Simulation summary

[r2SCAN with spin-orbit coupling] ZnBe2Se3 (zinc beryllium selenide) (space group Cc): energy separation between the valence-band maximum and the split-off band in r2SCAN = 0.407 eV, r2SCAN spin splitting at the valence band maximum = 0.000 meV, linear-in-k spin-splitting parameter of the valence band edge from r²SCAN = 0.07 eV Å, r2SCAN Rashba fraction of the VBM spin texture = 97 %, single-axis spin fraction at the valence band edge in r²SCAN = 51 %